Simulation summary

Y4In2O [I4/mmm]
functional: r²SCAN
localised surface plasmon Q factor (−ε$_1$/ε$_2$) for 633 nm light: 0.15
fraction of incident sunlight absorbed by an opaque specimen: 48 %
daylight transmission at 10 nm thickness: 39 %
width of the energy range where the principal components of Re ε differ in sign: 0.00 eV
mean interband ε″ (800–2500 nm): 31

KTl [No. 194]
functional: r²SCAN
localised surface plasmon Q factor (−ε$_1$/ε$_2$) for 633 nm light: 0.57
fraction of incident sunlight absorbed by an opaque specimen: 44 %
daylight transmission at 10 nm thickness: 40 %
width of the energy range where the principal components of Re ε differ in sign: 0.00 eV
mean interband ε″ (800–2500 nm): 31

orthorhombic AgLa4NSi [Cmcm]
functional: r²SCAN
localised surface plasmon Q factor (−ε$_1$/ε$_2$) for 633 nm light: 0.02
fraction of incident sunlight absorbed by an opaque specimen: 50 %
daylight transmission at 10 nm thickness: 33 %
width of the energy range where the principal components of Re ε differ in sign: 0.00 eV
mean interband ε″ (800–2500 nm): 29

BaTiSe2S [P4/mmm]
functional: r2SCAN+rVV10
localised surface plasmon Q factor (−ε$_1$/ε$_2$) for 633 nm light: 0.00
fraction of incident sunlight absorbed by an opaque specimen: 55 %
daylight transmission at 10 nm thickness: 30 %
width of the energy range where the principal components of Re ε differ in sign: 0.00 eV
mean interband ε″ (800–2500 nm): 9.4